Computed values

formula  space group  system  theory  result  experiment
SnCl2  P-3m1, #164  -  r²SCAN+rVV10  ρ_calc 3.55 g/cm³; formation energy ΔE_cp relative to the most competing phases 102 meV/atom; cohesive energy 3.15 eV atom⁻¹  SnCl2 (Pnma): cohesive energy 217 kcal/mol, or 3.14 eV per atom (298 K); SnCl2 (phase not stated): density 3.95 g/cm³ (orthorhombic)
TiWOs2B2  P-62m, #189  non-spin-polarized  r2SCAN  calculated bandgap 0.00 eV  -
RaNiMn2O6  Cm  -  r2SCAN  ρ_calc 5.94 g/cm³; formation energy ΔE_cp relative to the most competing phases 13 meV/atom; cohesive energy 5.11 eV atom⁻¹  -
LaOSe  Cmce, #64  -  r²SCAN+rVV10  ρ_calc 6.24 g/cm³; formation energy ΔE_cp relative to the most competing phases 25 meV/atom; cohesive energy 6.13 eV atom⁻¹  -